Computed values

* In0.4375Al0.3125Ga0.25P/In0.125Al0.875P on In0.25Ga0.75P(001): HSE06 + SOC band offset CBM(In$_{0.125}$Al$_{0.875}$P) − CBM(In$_{0.4375}$Al$_{0.3125}$Ga$_{0.25}$P) -0.323 eV, band offset VBM(In$_{0.4375}$Al$_{0.3125}$Ga$_{0.25}$P) − VBM(In$_{0.125}$Al$_{0.875}$P) 0.358 eV, computed bandgap of In$_{0.4375}$Al$_{0.3125}$Ga$_{0.25}$P 2.114 eV, computed bandgap of In$_{0.125}$Al$_{0.875}$P 2.149 eV